Simulation summary

optB86b-vdW predicts that PbBrCl (lead bromide chloride) [Pnma, No. 62] has a total magnetic moment per atom of 0.00 μB/atom.
DFT (r2SCAN) gives V8Ni [I4/mmm] a total magnetic moment per atom of 0.00 μB/atom.
DFT (PBEsol) gives Cu₂PdSb₂ [Pmn2₁, No. 31] a total magnetic moment per atom of 0.00 μB/atom.
r2SCAN+U+rVV10 gives C₄H₁₂CoO₉ [Cc, No. 9] a total magnetic moment per atom of 0.12 μB/atom.